Simulation summary

We ran DFT-r2SCAN on tetragonal Sr₂LaPt₄Ga₃ [P4̄m2, no. 115] and found that its bare conduction-electron plasma energy E_p is 3.36 eV, its minimum unscreened plasma energy over polarizations is 2.06 eV, its lowest plasmon energy is 12.89 eV, its localized surface plasmon resonance quality factor −ε_1/ε_2 at 633 nm is 0.24, its solar absorptance α_s (opaque) is 44 % and its VLT (10 nm film) is 35 %.

We ran DFT-r2SCAN on cubic V₆SnSi [Pm3̄, no. 200] and found that its bare conduction-electron plasma energy E_p is 3.23 eV, its lowest plasmon energy is 19.77 eV, its localized surface plasmon resonance quality factor −ε_1/ε_2 at 633 nm is 0.11, its solar absorptance α_s (opaque) is 38 %, its VLT (10 nm film) is 18 % and its average interband contribution to Im(ε) in the 800–2500 nm range is 47.

We ran DFT-r2SCAN on tetragonal Pd₅BiSb [P4/mmm, no. 123] and found that its bare conduction-electron plasma energy E_p is 4.88 eV, its minimum unscreened plasma energy over polarizations is 4.62 eV, its localized surface plasmon resonance quality factor −ε_1/ε_2 at 633 nm is 0.42, its solar absorptance α_s (opaque) is 39 %, its VLT (10 nm film) is 29 % and its hyperbolic window width is 0.00 eV.

When tetragonal Ca₂Rh₄AuSb₃ [P4̄m2, no. 115] is calculated with DFT-r2SCAN, the bare conduction-electron plasma energy E_p is 3.68 eV, the minimum unscreened plasma energy over polarizations is 3.35 eV, the lowest plasmon energy is 13.77 eV, the localized surface plasmon resonance quality factor −ε_1/ε_2 at 633 nm is 0.23, the solar absorptance α_s (opaque) is 42 % and the VLT (10 nm film) is 33 %.

We ran DFT-r2SCAN on monoclinic Sc₆Ge₂SiTe₃ [C2/m, no. 12] and found that its bare conduction-electron plasma energy E_p is 2.23 eV, its minimum unscreened plasma energy over polarizations is 2.12 eV, its lowest plasmon energy is 16.32 eV, its solar absorptance α_s (opaque) is 56 %, its VLT (10 nm film) is 35 % and its hyperbolic window width is 0.00 eV.

When tetragonal YNi₂Ge₂ [P4/nmm, no. 129] is calculated with DFT-r2SCAN, the bare conduction-electron plasma energy E_p is 4.80 eV, the minimum unscreened plasma energy over polarizations is 3.90 eV, the lowest plasmon energy is 16.57 eV, the localized surface plasmon resonance quality factor −ε_1/ε_2 at 633 nm is 0.36, the solar absorptance α_s (opaque) is 42 % and the VLT (10 nm film) is 38 %.

We ran DFT-r2SCAN on hexagonal Ti₄C₃Sb [P6₃/mmc, no. 194] and found that its bare conduction-electron plasma energy E_p is 4.17 eV, its minimum unscreened plasma energy over polarizations is 2.93 eV, its lowest plasmon energy is 20.96 eV, its localized surface plasmon resonance quality factor −ε_1/ε_2 at 633 nm is 0.08, its solar absorptance α_s (opaque) is 43 % and its VLT (10 nm film) is 30 %.

When tetragonal NbAuBi [I4/mmm, no. 139] is calculated with DFT-r2SCAN, the bare conduction-electron plasma energy E_p is 4.74 eV, the minimum unscreened plasma energy over polarizations is 2.42 eV, the lowest plasmon energy is 13.15 eV, the solar absorptance α_s (opaque) is 44 %, the VLT (10 nm film) is 24 % and the hyperbolic window width is 0.00 eV.